Simulation summary

PET-OMAD-S (machine-learned potential) gives Y2ZnAl3 (P3m1, #156) an elastic stiffness c44 of 69.98 GPa, a polycrystalline Poisson's ratio ν (Hill average) of 0.194, a polycrystalline longitudinal sound velocity of 5.754 km/s, a transverse sound velocity vt of the polycrystalline aggregate of 3.544 km/s and an elastic Debye temperature θD of 427.2 K. r2SCAN+rVV10 with HSE06 band edges gives SrSiO3 (10-1) on a hexagonal CdS (11-20) substrate an Ev(film) - Ev(substrate) of -2.12 eV and an Ec(film) - Ec(substrate) of 2.15 eV. r2SCAN + SOC predicts that La2PtO4 (Cmce, #64) (remark: The undoped crystal's own electrons and holes change the coefficient by 10 μV/K or more up to 10¹⁸ per cm³ at 600 K and up to 10²⁰ at 900 K, and the second set's often at heavier doping and lower temperature too. Those values, of which some even have their sign reversed, hang on the gap, and on giving electrons and holes the same relaxation time. r2SCAN usually makes a gap too narrow. HSE06 gives these bands a gap of 1.76 eV) has an electrical conductivity per relaxation time σ/τ of the undoped material at 600 K of 0.014 ×10¹⁸ per Ω m s and an electrical conductivity per relaxation time σ/τ of the undoped material at 900 K of 0.26 ×10¹⁸ per Ω m s. r²SCAN predicts that Sc3RuCu2 (Cmmm, #65) has an average volume per atom of 16.8 Å^3/atom. MACE-MPA-0 (machine-learned potential) predicts that ReMo2Mn (F-43m, #216) (remark: not the ground state) has an E_f of 0.07 eV atom⁻¹. r2SCAN and HSE06 gives SrPdIrO6 (P-31c, #163) a frequency ω of the strongest infrared-active mode of 504 1/cm, an intensity of the strongest infrared line of 5097 km/mol, a total infrared intensity of 8099 km/mol and a wavenumber of the highest-lying longitudinal polar phonon of 678 1/cm. r²SCAN predicts that Ca4MgNi (F-43m, #216) has a photon-energy span of the hyperbolic band of 0.00 eV, a CIE 1976 a,b chroma of 5, a lightness in CIE L*a*b* colour space of 88, a CIELAB a* of -1, a CIE 1976 colour parameter b* of 4 and a minimum plasma energy over polarizations of 2.40 eV. r2SCAN+U gives PdF2-type CoF2 an E_f of -2.34 eV atom⁻¹. When CoF2 (P42/mnm) is measured, the formation enthalpy is -158 kcal/mol (298 K). r2SCAN+rVV10 predicts that CsRbPdI4 (Pmmm, #47) has a hole effective mass along the b axis of 0.65 m₀, a hole effective mass along [001] of 0.78 m₀ and an a-axis hole effective mass of 6.7 m₀. r2SCAN+SOC gives AgRu2 (I4/mcm, #140) an average volume per atom of 15.9 Å^3/atom. r²SCAN predicts that NiSc on amorphous SiO2 (remark: a learned potential made the glass) has a metal gate effective work function of 3.351 eV, a vacuum work function of the separated metal slab of 2.987 eV and an unrelaxed W_sep of 2.294 J/m2. HSE06 predicts that CdZn4Se4S (R3m, #160) has a calculated smallest direct gap of 2.33 eV and a calculated band gap in the presence of spin-orbit coupling of 2.20 eV. HSE06 predicts that CsCm(SeO4)2 (P-3, #147) has a calculated smallest direct gap of 5.62 eV and a calculated band gap in the presence of spin-orbit coupling of 5.04 eV. v2-sregTM gives Bi3S3O2 (I4/mmm, #139) (external pressure of 4 GPa) a calculated band gap of 0.26 eV. HSE06 predicts that C12H11CuIN3O (P-1, #2) has a calculated smallest direct gap of 2.82 eV, a calculated band gap in the presence of spin-orbit coupling of 2.77 eV and a calculated SOC-corrected minimum direct gap of 2.77 eV. r²SCAN predicts that Sr4Pd3Zn (Pmm2, #25) has an electronic DOS at the Fermi energy of 0.52 per eV per atom. r²SCAN gives VFe4Co3Be16 (P-43m, #215) a net magnetic moment μ of 0.52 μB per atom. r2SCAN+rVV10 predicts that Mo3Si (100)/Mo (100) has an interface separation energy of 5.01 J/m2, a minimum atom–atom distance between film and substrate of 2.38 Å and a Φ(film) − Φ(substrate) of 0.06 eV. LDA predicts that H4SnNCl3 (R3) (at 3 GPa) (remark: without LO-TO splitting) has a top zone-centre optical mode of 3267 1/cm. r2SCAN+rVV10 predicts that C11H23Cl2NSi2Ti (P-1, #2) has an average Bader volume of N of 17.7 Å^3, an average Bader volume of H of 6.8 Å^3, an average Bader volume of Ti of 8.7 Å^3, an average Bader volume of Si of 4.2 Å^3, an average Bader volume of C of 12.4 Å^3 and an average Bader volume of Cl of 32.4 Å^3. r²SCAN gives YSi on InGaP2(001) an areal energy density of the interface of -1.41 J/m2. r2SCAN with HSE06 band edges predicts that the Na_Lu defect in Na2LuMoO4(PO4) (Ibca, #73) (at the defect's most favorable μ limit) (remark: further charges may be stable) has a formation energy for EF in the middle of the band gap of 0.81 eV. r2SCAN+rVV10 gives Ba5RhBr5 (C2/m, #12) an energy above the convex hull of 44 meV/atom, an atomization energy per atom of 3.98 eV atom⁻¹ and a D_calc of 4.46 g/cm³. r²SCAN gives Ca6ZnIn3 (P21/m, #11) an orbital-resolved DOS at EF for Ca 3d (eV⁻¹ per Ca atom) of 0.30, an orbital-resolved DOS at EF for Zn 3d (eV⁻¹ per Zn atom) of 0.005, an orbital-resolved DOS at EF for In 5s (eV⁻¹ per In atom) of 0.033 and an orbital-resolved DOS at EF for In 5p (eV⁻¹ per In atom) of 0.21. PBEsol predicts that Ti3Pd2PtIn3 (P-62m, #189) has an E_f of -0.49 eV atom⁻¹. r²SCAN gives Ni5AgGa4 (P4/mmm, #123) an average volume per atom of 12.3 Å^3/atom. r2SCAN+U gives KBaMnO4 (Pnma, #62) (T/K = 300) a lattice thermal conductivity along the a axis within a single 100 nm grain of 0.73 W/m-K, an intragranular κ_lat along the b axis (grain size 100 nm) of 0.72 W/m-K and an intragranular κ_lat along the c axis (grain size 100 nm) of 0.66 W/m-K. r²SCAN predicts that HT-TiPtGe (Pnma) has a solar energy absorption of an opaque layer of 45 %, a T_vis of a 10 nm film of 21 %, a width of the hyperbolic frequency range of 0.00 eV and an avg. Im ε_inter for λ from 800 to 2500 nm of 37. r²SCAN predicts that Ca8Pd2Bi (C2/m, #12) has a spectral reflectance R(λ) at 450 nm of 42 %, a spectral reflectance R(λ) at 550 nm of 45 %, a spectral reflectance R(λ) at 633 nm of 58 % and a spectral reflectance R(λ) at 650 nm of 59 %. HSE06 + SOC predicts that Ca2AgSi3 (Fmmm, #69) has an intrinsic Seebeck coefficient along the c axis at 300 K of -11 uV/K, an intrinsic Seebeck coefficient along the c axis at 600 K of -20 uV/K and an intrinsic Seebeck coefficient along the c axis at 900 K of -28 uV/K. HSE06 predicts that CaB2C2 (Pnnm, #58) has a D_calc of 2.601 g/cm³, a mean nearest-neighbour distance of 1.778 Å, an a of 4.618 Å, a lattice constant b of 8.415 Å, a c lattice constant of 2.817 Å and an average distance from the Ca site to its 12 nearest neighbors of 2.647 Å. r2SCAN with HSE06 band edges gives the F_O defect in RbNa2BO3 (Pmmn, #59) (2b site (0.25, 0.75, 0.96)) a no. of unpaired electrons for defect charge +1 of 0.00, a no. of unpaired electrons for defect charge 0 of 1 and a no. of unpaired electrons for defect charge -1 of 0.00.